Calculated properties

1. CdMnO3 (R-3, no. 148): r2SCAN+U unit-cell volume (hexagonal axes) 338.4 Å³, number of formula units Z 6, volume per atom 11.28 Å³
2. K2AgVS4 (Fddd, no. 70): GGA-PBEsol unit-cell volume 1611 Å³, number of atoms in the cell 64
3. BaWAs3 (C2/m, no. 12): r²SCAN unit-cell volume (Z = 4) 580.7 Å³
4. PdMg (R-3m): PET-MAD-S 1.6 (machine-learned potential) unit-cell volume (hexagonal axes, 6 atoms) 97.91 Å³
5. SnBi (P63/mmc): r²SCAN unit-cell volume 127.1 Å³, number of atoms in the cell 4
6. LiMgLaPd2 (F222, no. 22): GGA-PBEsol unit-cell volume 396.7 Å³, number of formula units Z 4
7. Cr2OTeI2 (Pmm2, no. 25): rev-vdW-DF2 unit-cell volume (6 atoms) 151.9 Å³
8. La2Ti3AuSi4 (P-4m2, no. 115): r²SCAN unit-cell volume (10 atoms) 197.2 Å³
9. Zn2C (P63/mmc): SevenNet-0 (machine-learned potential) unit-cell volume (6 atoms) 82.19 Å³
10. Ta2Mo4BC3 (Amm2): GGA-PBEsol unit-cell volume (Z = 2) 226.4 Å³, volume per atom 11.32 Å³
11. Y2Se2Te (Immm, no. 71): GGA-PBEsol unit-cell volume 308.6 Å³, number of atoms in the cell 10
12. zinc-blende HgSe (F-43m): r2SCANh unit-cell volume (Z = 4) 234.2 Å³
13. PdPbF6 (R-3m): HSE06 unit-cell volume (hexagonal axes, Z = 3) 328.3 Å³, volume per atom 13.68 Å³
14. Na2CuAu3 (R-3m, no. 166): r²SCAN unit-cell volume (hexagonal axes) 335.7 Å³, number of formula units Z 3
15. GePo (P2_13, no. 198): r2SCAN+rVV10 unit-cell volume 235.5 Å³, number of atoms in the cell 8, volume per atom 29.44 Å³
16. Ni3Pd2 (R-3m, no. 166): r²SCAN unit-cell volume (hexagonal axes, 15 atoms) 189.5 Å³
17. CrGa (Pnma, no. 62): r²SCAN unit-cell volume 117.1 Å³, number of atoms in the cell 8
18. RuIr3 (Fmmm): HSE06 unit-cell volume (Z = 4) 220.4 Å³, volume per atom 13.78 Å³
19. half-Heusler YNiSb: GGA-PBEsol unit-cell volume (12 atoms) 246.5 Å³, volume per atom 20.54 Å³
20. TlHCl4 (C2/c, no. 15): r2SCAN+rVV10 unit-cell volume (Z = 4) 671.0 Å³
21. ordered NiGe0.5Si0.5 (Pmm2, no. 25): GGA-PBE unit-cell volume (4 atoms) 50.28 Å³
22. R8 Si: LDA unit-cell volume (hexagonal axes) 422.0 Å³, number of atoms in the cell 24
23. KYF4 (R-3m, no. 166): LDA unit-cell volume (hexagonal axes, Z = 3) 265.3 Å³
24. K2YBiTe4 (P2/m, no. 10): r2SCAN+rVV10 unit-cell volume (8 atoms) 285.8 Å³